Simulation summary

We ran BEEF-vdW on Y2Ni2CGe2 (C2/m) and found that its cell volume (14 atoms) is 231.5 Å³.